formula, symmetry, theory, remark, result
YNiHgSi2, I-4m2, PBEsol, -, lowest zone-center optical phonon frequency (negative if imaginary) 82.56 1/cm
ZnO/Mg0.1875Zn0.8125O on In0.25Al0.75N(10−10), -, HSE06 + SOC, this method failed a lab check: barrier for holes, valence band offset of the first layer with respect to the second layer 0.135 eV